B2NSb (Imm2) was studied in rev-vdW-DF2, where its cell volume V equals 118.7 Å³ and its number of atoms in the cell equals 8.
Bi<sub>3</sub>Sb<sub>2</sub>Te<sub>5</sub> (R-3m) was studied in PET-OMAD-S (machine-learned potential), where its unit-cell volume (hexagonal axes) equals 932.1 Å³ and its number of formula units Z equals 3.
Within r²SCAN, Ru<sub>5</sub>GaAl<sub>6</sub> (Immm) is found to have a conventional cell volume of 323.5 Å³, a number of atoms in the cell of 24 and a volume per atom of 13.48 Å³.
NbWCo<sub>2</sub> (Fm-3m) was studied in r²SCAN, where its volume of the unit cell (Z = 4) equals 224.3 Å³.
CoPtRu2Si5 (P3m1) was studied in r2SCAN+rVV10, where its unit cell volume (Z = 1) equals 130.6 Å³.
Within r²SCAN, MgPa<sub>2</sub>O<sub>6</sub> (Pnnm) is found to have a unit-cell volume of 269.6 Å³ and a number of formula units Z of 2.
CaZnF<sub>4</sub> (I4<sub>1</sub>/a) was studied in r²SCAN, where its unit cell volume equals 303.6 Å³ and its number of atoms in the cell equals 24.
MgP<sub>4</sub>O<sub>8</sub> (P-1) was studied in MACE-MPA-0 (machine-learned potential), where its cell volume V (13 atoms) equals 190.6 Å³ and its volume per atom equals 14.66 Å³.
Within r2SCAN+rVV10, orthorhombic Ag<sub>3</sub>Sn is found to have a volume of the unit cell of 147.6 Å³ and a number of formula units Z of 2.
Within PET-MAD-S 1.6 (machine-learned potential), Cs<sub>2</sub>TiWBr<sub>6</sub> (P-3m1) is found to have a volume of the unit cell of 304.6 Å³, a number of atoms in the cell of 10 and a volume per atom of 30.46 Å³.
Within r²SCAN, Ta<sub>3</sub>B<sub>4</sub> (Immm) is found to have a volume of the conventional unit cell (Z = 2) of 144.2 Å³ and a volume per atom of 10.30 Å³.
Lu3NiPd2Pb3 (P-6) was studied in SevenNet-l3i5 (machine-learned potential), where its cell volume (Z = 1) equals 195.3 Å³.
Mn4P3 (C2/m) was studied in r²SCAN (remark: doubtful), where its unit cell volume (28 atoms) equals 368.1 Å³.
CsCrN<sub>2</sub> (Fd-3m) was studied in r²SCAN, where its unit-cell volume (Z = 8) equals 550.4 Å³ and its volume per atom equals 17.20 Å³.
zirconium trisulfide (P2<sub>1</sub>/m) was studied in optB86b-vdW, where its cell volume V (Z = 2) equals 166.0 Å³.
Mo<sub>2</sub>SSe<sub>3</sub> (P3m1) was studied in r2SCAN+rVV10, where its unit cell volume equals 120.0 Å³ and its number of formula units Z equals 1.
YCu2GeP (I4mm) was studied in PET-OMat-S (machine-learned potential), where its unit cell volume equals 161.1 Å³ and its number of atoms in the cell equals 10.
RbMnI<sub>3</sub> (P6<sub>3</sub>/mmc) was studied in r2SCAN+U, where its cell volume equals 404.3 Å³ and its number of formula units Z equals 2.
Li<sub>2</sub>Ca<sub>2</sub>AsSb (P4mm) was studied in PET-OMAD-S (machine-learned potential), where its unit-cell volume equals 172.6 Å³ and its number of atoms in the cell equals 6.
SrH<sub>2</sub>GeO<sub>2</sub>BrCl (Cm) was studied in AM05, where its unit cell volume (Z = 2) equals 271.9 Å³.
ZrHgS2 (R-3m) was studied in vdW-DF-cx, where its volume of the unit cell (hexagonal axes) equals 268.8 Å³ and its number of atoms in the cell equals 12.
Within r²SCAN, wurtz-stannite Ag<sub>2</sub>CdGeS<sub>4</sub> is found to have a cell volume (16 atoms) of 367.8 Å³ and a volume per atom of 22.99 Å³.
Within r²SCAN, TiV<sub>7</sub>C<sub>8</sub> (Fm-3m) is found to have a unit cell volume (64 atoms) of 578.6 Å³.
Rb<sub>4</sub>SbAsSn<sub>2</sub>H<sub>2</sub> (Pm) was studied in PET-OMat-S (machine-learned potential), where its volume of the unit cell (Z = 1) equals 346.4 Å³.